First-principles data

beryllia (BeO) in P42/mnm, #136, conduction electrons / PBEsol on HSE06 bands / conductivity mass at 300 K (a): 0.61 m_e / conductivity mass at 300 K (c): 0.54 m_e
GeSi3 in P-4m2, electrons / PBEsol on HSE06 bands / conductivity mass at 300 K (a): 0.54 m_e / conductivity mass at 300 K (c): 0.23 m_e